Computed values

| Crystal | Space group | Theory | Result |
|---|---|---|---|
| CaV4O10 | Pmm2 | r2SCAN+U and HSE06 | single-crystal elastic constant C11 200 GPa; single-crystal elastic constant C12 96.4 GPa; single-crystal elastic constant C13 31.4 GPa; single-crystal elastic constant C22 172 GPa; single-crystal elastic constant C23 26.5 GPa; single-crystal elastic constant C33 42.9 GPa |
| cubic Au-Zr-Al compound Au2ZrAl | No. 225 | DFT (r2SCAN) | single-crystal elastic constant C11 162 GPa; single-crystal elastic constant C12 145 GPa; single-crystal elastic constant C44 36.2 GPa |
| Y2AuAs | Cmcm | DFT (r2SCAN) | single-crystal elastic constant C44 42.4 GPa; single-crystal elastic constant C55 61.9 GPa; single-crystal elastic constant C66 7.1 GPa |
| orthorhombic Mg-Rh-Zn compound Mg3RhZn | No. 59 | DFT (r2SCAN) | single-crystal elastic constant C11 121 GPa; single-crystal elastic constant C12 37.1 GPa; single-crystal elastic constant C13 59.9 GPa; single-crystal elastic constant C22 84.8 GPa; single-crystal elastic constant C23 48.7 GPa; single-crystal elastic constant C33 115 GPa |